{"compound": "neodymium diantimonide (NdSb2)", "space_group": "Cmce, #64", "method": "r2SCAN+rVV10", "worst-axis resistivity scaling figure of merit ρ0 × λ [×10⁻¹⁶ Ω m²]": 267}
{"compound": "La5Ga2Bi2", "space_group": "Cmce, #64", "method": "r2SCAN+rVV10", "worst-axis resistivity scaling figure of merit ρ0 × λ [×10⁻¹⁶ Ω m²]": 110, "spin polarization P of the electric current [%]": 39}
{"compound": "ScMg3Pd4", "space_group": "P4/mmm, #123", "method": "DFT (r2SCAN)", "worst-axis resistivity scaling figure of merit ρ0 × λ [×10⁻¹⁶ Ω m²]": 39.5}
{"compound": "BaVN3", "space_group": "Cmcm, #63", "method": "DFT (r2SCAN)", "worst-axis resistivity scaling figure of merit ρ0 × λ [×10⁻¹⁶ Ω m²]": 421}
{"compound": "SrCa3Sn12", "space_group": "P4/mmm, #123", "method": "DFT (r2SCAN)", "worst-axis resistivity scaling figure of merit ρ0 × λ [×10⁻¹⁶ Ω m²]": 22.4}
{"compound": "LaYPdAg", "space_group": "Amm2, #38", "method": "DFT (r2SCAN)", "worst-axis resistivity scaling figure of merit ρ0 × λ [×10⁻¹⁶ Ω m²]": 22.5}
{"compound": "Sr8InSn2", "space_group": "C2/m, #12", "method": "DFT (r2SCAN)", "worst-axis resistivity scaling figure of merit ρ0 × λ [×10⁻¹⁶ Ω m²]": 129, "spin polarization P of the electric current [%]": 44}
{"compound": "Mn2CoSi", "space_group": "I4/mmm, #139", "method": "DFT (r2SCAN)", "worst-axis resistivity scaling figure of merit ρ0 × λ [×10⁻¹⁶ Ω m²]": 24.2, "spin polarization P of the electric current [%]": 100}
{"compound": "Ni3PtSi2", "space_group": "P4mm", "method": "DFT (r2SCAN)", "worst-axis resistivity scaling figure of merit ρ0 × λ [×10⁻¹⁶ Ω m²]": 32.7}
{"compound": "Sc2Pd3Zn4", "space_group": "C2/m", "method": "DFT (r2SCAN)", "worst-axis resistivity scaling figure of merit ρ0 × λ [×10⁻¹⁶ Ω m²]": 24.5}
{"compound": "Hf2CuB2", "space_group": "Cmmm, #65", "method": "DFT (r2SCAN)", "worst-axis resistivity scaling figure of merit ρ0 × λ [×10⁻¹⁶ Ω m²]": 16.5}
{"compound": "FePd2", "space_group": "I4/mmm, #139", "method": "DFT (r2SCAN)", "worst-axis resistivity scaling figure of merit ρ0 × λ [×10⁻¹⁶ Ω m²]": 14.2, "spin polarization P of the electric current [%]": 29}
{"compound": "Ag2Au3", "space_group": "C2/m, #12", "method": "DFT (r2SCAN)", "worst-axis resistivity scaling figure of merit ρ0 × λ [×10⁻¹⁶ Ω m²]": 10.9}
{"compound": "Ba4Se2BrCl", "space_group": "P2/m", "method": "r2SCAN+rVV10", "worst-axis resistivity scaling figure of merit ρ0 × λ [×10⁻¹⁶ Ω m²]": 26.6}
{"compound": "LaYNi4In2", "space_group": "Pmm2", "method": "DFT (r2SCAN)", "worst-axis resistivity scaling figure of merit ρ0 × λ [×10⁻¹⁶ Ω m²]": 22.8}
{"compound": "YNi4Ga6", "space_group": "P-6m2, #187", "method": "DFT (r2SCAN)", "worst-axis resistivity scaling figure of merit ρ0 × λ [×10⁻¹⁶ Ω m²]": 17.4}
{"compound": "Sr5AgGa2", "space_group": "I4/mcm, #140", "method": "DFT (r2SCAN)", "worst-axis resistivity scaling figure of merit ρ0 × λ [×10⁻¹⁶ Ω m²]": 41.5}
{"compound": "V5Mn6Al", "space_group": "Immm, #71", "method": "DFT (r2SCAN)", "worst-axis resistivity scaling figure of merit ρ0 × λ [×10⁻¹⁶ Ω m²]": 21.1, "spin polarization P of the electric current [%]": 89}
{"compound": "Sr2Ag5Ga3", "space_group": "P-4m2, #115", "method": "DFT (r2SCAN)", "worst-axis resistivity scaling figure of merit ρ0 × λ [×10⁻¹⁶ Ω m²]": 37.0}
{"compound": "La2FeSi", "space_group": "R3m, #160", "method": "r2SCAN+rVV10", "worst-axis resistivity scaling figure of merit ρ0 × λ [×10⁻¹⁶ Ω m²]": 105}
{"compound": "V2Ni9Cu", "space_group": "P4/mmm, #123", "method": "DFT (r2SCAN)", "worst-axis resistivity scaling figure of merit ρ0 × λ [×10⁻¹⁶ Ω m²]": 30.7, "spin polarization P of the electric current [%]": -11}
{"compound": "VFeAl", "space_group": "I4mm", "method": "DFT (r2SCAN)", "worst-axis resistivity scaling figure of merit ρ0 × λ [×10⁻¹⁶ Ω m²]": 12.5, "spin polarization P of the electric current [%]": -6}
{"compound": "CuAu2Zn", "space_group": "I-4m2, #119", "method": "DFT (r2SCAN)", "worst-axis resistivity scaling figure of merit ρ0 × λ [×10⁻¹⁶ Ω m²]": 9.22}
{"compound": "Ca2Pt6Si3", "space_group": "P-62m, #189", "method": "DFT (r2SCAN)", "worst-axis resistivity scaling figure of merit ρ0 × λ [×10⁻¹⁶ Ω m²]": 28.8}
{"compound": "V3SiC2", "space_group": "P63/mmc, #194", "method": "DFT (r2SCAN)", "worst-axis resistivity scaling figure of merit ρ0 × λ [×10⁻¹⁶ Ω m²]": 19.1}
{"compound": "CaSc5Al3", "space_group": "P63/mcm, #193", "method": "DFT (r2SCAN)", "worst-axis resistivity scaling figure of merit ρ0 × λ [×10⁻¹⁶ Ω m²]": 48.0, "spin polarization P of the electric current [%]": 19}
{"compound": "CeFeRhSi2", "space_group": "I-4m2", "method": "DFT (r2SCAN)", "worst-axis resistivity scaling figure of merit ρ0 × λ [×10⁻¹⁶ Ω m²]": 33.1}
{"compound": "SrCrRuP2", "space_group": "I-4m2", "method": "DFT (r2SCAN)", "worst-axis resistivity scaling figure of merit ρ0 × λ [×10⁻¹⁶ Ω m²]": 139}
{"compound": "Hf5VSi4", "space_group": "P4/m, #83", "method": "DFT (r2SCAN)", "worst-axis resistivity scaling figure of merit ρ0 × λ [×10⁻¹⁶ Ω m²]": 33.6}
{"compound": "SrCaSb2As2", "space_group": "Pm, #6", "method": "r2SCAN+rVV10", "worst-axis resistivity scaling figure of merit ρ0 × λ [×10⁻¹⁶ Ω m²]": 120}
{"compound": "LaAg3", "space_group": "P63/mmc, #194", "method": "DFT (r2SCAN)", "worst-axis resistivity scaling figure of merit ρ0 × λ [×10⁻¹⁶ Ω m²]": 17.7}
{"compound": "Sr4LaTi5O15", "space_group": "C2/m, #12", "method": "r2SCAN+U", "worst-axis resistivity scaling figure of merit ρ0 × λ [×10⁻¹⁶ Ω m²]": 52.6, "spin polarization P of the electric current [%]": 89}